r2SCAN+rVV10 run on triclinic C14H14OSe in P-1 finished: energy above hull = 158 meV/atom, cohesive energy = 4.95 eV/atom, density = 1.60 g/cm³
r2SCAN+rVV10 run on monoclinic Ca2PbBr6 in C2/m finished: energy above hull = 13 meV/atom, cohesive energy = 3.70 eV/atom, density = 4.25 g/cm³, formation energy with spin-orbit coupling = -1.837 eV/atom
r2SCAN+rVV10 run on tetragonal Tl2CdSiS4 in I-42m finished: energy above hull = 14 meV/atom, cohesive energy = 3.60 eV/atom, density = 5.84 g/cm³, formation energy with spin-orbit coupling = -0.662 eV/atom
r2SCAN+rVV10 run on cubic Cs6CdBr8 in Fm-3m finished: energy above hull = 66 meV/atom, cohesive energy = 3.00 eV/atom, density = 3.61 g/cm³
r2SCAN run on monoclinic Ac5Ru2O12 in C2/m finished: energy above hull = 0.0 meV/atom, cohesive energy = 6.26 eV/atom, density = 8.05 g/cm³, formation energy with spin-orbit coupling = -2.870 eV/atom
r2SCAN run on monoclinic Ba2YGaO5 in P2_1/c finished: energy above hull = 0.0 meV/atom, cohesive energy = 5.83 eV/atom, density = 5.73 g/cm³
r2SCAN+rVV10 run on BaYAgSe2S in Cmcm finished: energy above hull = 0.0 meV/atom, cohesive energy = 4.90 eV/atom, density = 5.67 g/cm³
r2SCAN+U run on FeTi3V2(PO4)6 in R3 finished: energy above hull = 24 meV/atom, density = 3.29 g/cm³
r2SCAN+rVV10 run on monoclinic C13H15NO6 in P2_1 finished: energy above hull = 263 meV/atom, cohesive energy = 4.82 eV/atom, density = 1.60 g/cm³
r2SCAN run on monoclinic Lu2WO6 in C2/c finished: energy above hull = 23 meV/atom, cohesive energy = 7.00 eV/atom, density = 9.57 g/cm³, formation energy with spin-orbit coupling = -3.249 eV/atom
r2SCAN+rVV10 run on orthorhombic Ba3AlS4Br in Pnma finished: energy above hull = 0.0 meV/atom, cohesive energy = 4.95 eV/atom, density = 4.27 g/cm³
r2SCAN+U run on monoclinic SrMo3O6(PO4)2 in P2_1/m finished: energy above hull = 1 meV/atom, density = 4.15 g/cm³
r2SCAN run on monoclinic PmSmHo2N4 in P2/m (remark: 4f levels left out) finished: energy above hull = 19 meV/atom, density = 9.24 g/cm³
r2SCAN run on cubic K2ThTeO6 in Fm-3m finished: energy above hull = 0.0 meV/atom, cohesive energy = 5.07 eV/atom, density = 5.90 g/cm³, formation energy with spin-orbit coupling = -2.371 eV/atom
r2SCAN+U run on rhombohedral Ba3Cr(BO3)3 in R-3 finished: energy above hull = 0.0 meV/atom, density = 5.05 g/cm³
r2SCAN+rVV10 run on monoclinic C8H8BrClO in P2_1/c finished: energy above hull = 199 meV/atom, cohesive energy = 4.68 eV/atom, density = 1.86 g/cm³
r2SCAN+U run on monoclinic TlCr3O8 in C2/m finished: energy above hull = 0.0 meV/atom, density = 4.44 g/cm³, formation energy with spin-orbit coupling = -1.754 eV/atom
r2SCAN+rVV10 run on triclinic C18H22CuN4O8 in P-1 finished: energy above hull = 170 meV/atom, cohesive energy = 4.85 eV/atom, density = 1.78 g/cm³
r2SCAN+U run on Li4Mn2Ti3V3O16 in P1 finished: energy above hull = 46 meV/atom, density = 3.90 g/cm³
r2SCAN run on monoclinic KHg3F7 in C2/m finished: energy above hull = 29 meV/atom, cohesive energy = 2.60 eV/atom, density = 7.25 g/cm³, formation energy with spin-orbit coupling = -1.825 eV/atom
r2SCAN run on AgPbSbS3 in P21/c finished: energy above hull = 48 meV/atom, cohesive energy = 3.20 eV/atom, density = 6.08 g/cm³, formation energy with spin-orbit coupling = -0.306 eV/atom [expt.: density = 6.3 g/cm³ (freieslebenite)]
r2SCAN run on Ga-1212 (Sr2YCu2GaO7) finished: energy above hull = 0.0 meV/atom, cohesive energy = 5.31 eV/atom, density = 5.67 g/cm³ [expt.: density = 5.678 g/cm³ (single crystal, 153 K, X-ray density, single-crystal X-ray diffraction)]
r2SCAN run on tetragonal MgHgSi2P4 in I-4 finished: energy above hull = 0.0 meV/atom, cohesive energy = 3.46 eV/atom, density = 4.01 g/cm³, formation energy with spin-orbit coupling = -0.339 eV/atom
r2SCAN run on HfZrO4 in I4_1md finished: energy above hull = 37 meV/atom, cohesive energy = 7.64 eV/atom, density = 8.25 g/cm³, formation energy with spin-orbit coupling = -3.732 eV/atom